We ran r2SCAN meta-GGA on Al₁₆Ni₃Sc₄ (space group P4/mmm) and found that its electric field gradient V_zz at Sc is 1.41 ×10²¹ V/m², its EFG asymmetry (Sc) is 0.76, its size of the Sc NMR quadrupolar coupling C_Q is 7.48 MHz and its frequency of the uppermost Sc NQR line is 1.50 MHz.

When N on O's site in YOF (space group P21/c) is calculated with r2SCAN with HSE06 band edges, the 0–0 transition energy for electron capture starting from charge state 0 is 4.14 eV, the structural relaxation energy after a defect of charge 0 captures an electron is 1.29 eV, the mean phonon energy of the q → q − 1 electron-capture transition with q = 0 is 52 meV, the lower bound on the electron–phonon coupling strength (Huang–Rhys S) for electron capture at defect charge 0 is 24.6, the classical electron capture barrier ΔE_b (initial charge 0) is 1.58 eV and the free-to-bound emission peak (radiative electron capture, initial q = 0) is 2.85 eV.

We ran DFT (PBEsol) on L12 PtPd3 (space group Pm-3m) (remark: doubtful) and found that its average Fermi velocity is 2.616 10⁵ m/s.

We ran r2SCAN meta-GGA on V5Si4 (space group P41212) and found that its PDOS(E_F) of vanadium 3d orbitals per eV per atom of V is 1.17 and its PDOS(E_F) of silicon 3p orbitals per eV per atom of Si is 0.078.

When CuInNpSe₃ (space group Cmcm) is calculated with r2SCAN+rVV10, the calculated E_gap is 0.40 eV.

We ran r2SCAN meta-GGA on AuCaCuSr (space group Amm2) and found that its calculated E_gap is 0.00 eV.

When the (010) AsBiMnO₅ surface (space group P1̄) (terminated by a half layer of O over a half layer of Bi, a half layer of Bi, a half layer of O and O) is calculated with r2SCAN+U, the occupied surface-state energy referenced to the valence band top is 0.12 eV, the energy of the lowest unoccupied surface state below the CBM is 0.36 eV and the directionally averaged tensile surface stress is 0.9 N/m.

We ran r2SCAN meta-GGA on CuFe₂Pt₃ (space group P4/mmm) and found that its single-crystal elastic constant C11 is 351 GPa, its single-crystal elastic constant C12 is 112 GPa, its single-crystal elastic constant C13 is 181 GPa, its single-crystal elastic constant C33 is 278 GPa, its single-crystal elastic constant C44 is 103 GPa and its single-crystal elastic constant C66 is 51.5 GPa.

We ran DD-r2SCANH with spin-orbit coupling on O₂SrZn (space group Pnma) and found that its DD-r²SCANH direct–fundamental gap difference E_g,dir − E_g is 0.00 eV.

We ran r2SCAN meta-GGA on RuSbO4 (space group I41md) and found that its net magnetic moment μ is 0.00 Bohr magnetons per atom.

When Ge₃S₂Se₂Te₂ (space group P3m1) (in the Hf₃S₂Se₂Te₂ lattice) is calculated with r2SCAN+rVV10, the lowest optical phonon frequency at Γ (imaginary shown as negative) is 14.22 cm⁻¹.

We ran r2SCAN meta-GGA on IrPt₅Rh₄ (space group P1̄) and found that its electron occupation of the 4d subshell per rhodium atom is 8.2, its normalized first moment of the occupied Rh 4d projected density of states about E_F is -2.90 eV, its electron occupation of the 5d subshell per iridium atom is 7.8, its normalized first moment of the occupied Ir 5d projected density of states about E_F is -3.60 eV, its electron occupation of the 5d subshell per platinum atom is 8.8 and its normalized first moment of the occupied Pt 5d projected density of states about E_F is -3.87 eV.

When N₅V₂Zn₃ (space group Cmc2₁) is calculated with r2SCAN meta-GGA, the net magnetic moment μ is 0.00 Bohr magnetons per atom.

When BaOSn (space group P4/nmm) is calculated with r2SCAN+rVV10, the crystallographic density D_x is 6.31 g/cm^3, the formation energy with respect to competing phases is 221 meV/atom, the E_coh is 4.55 eV atom⁻¹ and the total DOS at the Fermi energy is 0.29 per eV per atom.

We ran r2SCAN meta-GGA on PdPt₅ (space group P4/mmm) and found that its optical reflectivity R at 450 nm is 72 %, its optical reflectivity R at 550 nm is 77 %, its optical reflectivity R at 633 nm is 79 % and its optical reflectivity R at 650 nm is 79 %.

When hcp Tm (space group P6₃/mmc) is calculated with optB88-vdW, the bulk modulus B is 48 GPa. In the lab, it shows a bulk modulus of 45 GPa (293 K, adiabatic).

We ran DFT (PBEsol) on Cl₂Li₅N (space group Immm) and found that its lowest optical phonon frequency at Γ (imaginary shown as negative) is 124.2 cm⁻¹, its average κ_L at 300 K is 2.224 W/m·K and its Tr(κ_L)/3 at 300 K with zero isotopic mass variance is 2.242 W/m·K.

When Li2TaO3 (space group Immm) is calculated with r2SCAN meta-GGA, the volume-normalised absorption cross-section of a small spherical particle in water over 400–700 nm is 24 μm²/μm³ and the volume-normalised absorption cross-section of a small spherical particle in water over 700–1350 nm is 13 μm²/μm³.

When 1T-PtS₂ (space group P3̄m1) (calculated at 600 K) is calculated with r2SCAN+rVV10, the median speed of heat-carrying phonons along the lowest-κ direction is 1.0 km s⁻¹ and the median heat-carrier lifetime in the least thermally conductive direction is 47 ps.

When As₃NaSn₄ (space group R3̄m) is calculated with r2SCAN meta-GGA, the bulk modulus B is 41 GPa.

We ran r2SCAN meta-GGA on K3Li2ZnF8 (space group C2/m) and found that its hole effective mass along [010] is 26 m0.

We ran r2SCAN meta-GGA on HfNZr₄ (space group C2/c) and found that its plasma energy is 2.10 eV, its square root of the mean-square Fermi velocity is 2.41 ×10⁵ m/s, its electrical resistivity times electron MFP is 28.5 ×10⁻¹⁶ Ω m², its lowest free-carrier plasma energy is 1.65 eV, its maximum Drude plasma frequency is 2.46 eV and its ρλ product along the best axis is 20.3 ×10⁻¹⁶ Ω m².

We ran rev-vdW-DF2 on Ir_{Pt} (4-fold site) in AuBa₂Ga₄Pt₃ (space group P4̄m2) (1 in every 12 substituted) and found that its density of states within about 0.4 eV of the Fermi energy is 0.549 states/eV per atom.

When C₁₄H₁₃N₃O₂S (space group P1̄) is calculated with r2SCAN+SOC, the r2SCAN gap with SOC is 2.64 eV.

We ran r2SCAN+rVV10 on C₅H₈N₁₂O₅ (space group P1̄) and found that its electron occupation of the 2p subshell per carbon atom is 2.2, its centroid of the occupied C 2p PDOS (E_VBM = 0) is -6.05 eV, its electron occupation of the 1s subshell per hydrogen atom is 0.5, its centroid of the occupied H 1s PDOS (E_VBM = 0) is -7.39 eV, its electron occupation of the 2p subshell per oxygen atom is 4.2 and its centroid of the occupied O 2p PDOS (E_VBM = 0) is -4.01 eV.

When CdFO₂Sb (space group P2₁/m) is calculated with r2SCAN+D3(BJ), the electron effective mass is 1.17 m0.

When Co₃Ga₂Ge₂ (space group Immm) is calculated with PBEsol+DMFT, the largest screened d-shell local moment in the paramagnetic phase is 0.208 μB, the maximum equal-time d-shell moment is 1.374 μB and the m*/m_band is 1.369.

We ran r2SCAN with HSE06 band edges on Hᵢ in nowackiite (As₄Cu₆S₁₂Zn₃) and found that its charge-state transition level (+1/−1) referenced to the VBM is 0.64 eV and its charge-state transition level (+1/−1) under the CBM is 1.00 eV.

We ran r2SCAN+rVV10 on MgBr₂·6H₂O (space group C2/m) and found that its formation enthalpy is -1.21 eV atom⁻¹. In the lab, it shows a formation enthalpy of -2408 kJ/mol for MgBr2(H2O)6 (monoclinic).

When NiGa2TeO6 (space group C2/c) is calculated with r2SCAN+U, the net magnetic moment μ is 0.00 Bohr magnetons per atom.

When PSb (space group C2/m) (at 2 gigapascals) is calculated with HSE06 hybrid DFT, the calculated E_gap is 0.00 eV.

When L12 Al₃U is calculated with r2SCAN meta-GGA, the single-crystal elastic constant C11 is 166 GPa, the single-crystal elastic constant C12 is 49.4 GPa and the single-crystal elastic constant C44 is 76.7 GPa.